* Ba5ZnIn2 (space group Pbam): r²SCAN unit cell volume (Z = 2) 667.2 Å³
* monoclinic Cu2NiO4 (space group P2/m, #10): r²SCAN unit cell volume 78.26 Å³, number of formula units Z 1
* trigonal Ge3PbSi8 (space group P3m1, #156): LDA unit cell volume (12 atoms) 255.1 Å³
* monoclinic Ca3MgN6Ta2 (space group C2/m, #12): r²SCAN unit cell volume 292.6 Å³, number of formula units Z 2
* tetragonal LaLuTe4 (space group P4mm, #99): r²SCAN+rVV10 unit cell volume (Z = 1) 179.0 Å³
* cubic KSb2 (space group Fd-3m, #227): PBE unit cell volume 781.0 Å³, number of atoms in the cell 24, volume per atom 32.54 Å³
* trigonal ordered WS1.75Se0.25 (space group P3m1, #156): GFN1-xTB (tight binding) unit cell volume (12 atoms) 207.1 Å³
* monoclinic Cl4MnZn (space group C2/m, #12): rVV10 unit cell volume (Z = 2) 266.4 Å³, volume per atom 22.20 Å³